Simulation summary

Within r2SCAN+U shifted to the HSE06 gap, F9 Fe1 K3 Zn2 (C2/m) is found to have a direct absorption edge (α = 1 μm⁻¹) of 6.52 eV, a calculated absorption onset relative to the band gap of 3.12 eV, a direct absorption edge (α = 10 μm⁻¹) of 7.62 eV, an α at 589 nm (direct transitions only) of 0.00 per μm and an ideal PCE at 0.5 μm absorber thickness (direct transitions only) of 0.0 %.